Calculated properties

Na<sub>2</sub>MgGeO<sub>4</sub> (Pc) by r2SCANh => total spin moment per formula unit 0.00 μB
Heusler Pd<sub>2</sub>TiAl (Fm-3m) by DFT (r2SCAN) => total magnetic moment 0.00 μB/formula unit
NaClO<sub>2</sub> (C2/c) by r2SCAN+rVV10 => magnetic moment 0.00 μB/formula unit
SmMn<sub>2</sub>Sn<sub>2</sub> (I4/mmm) by DFT (r2SCAN) (remark: another spin order may be lower) => magnetic moment 5.88 μB/formula unit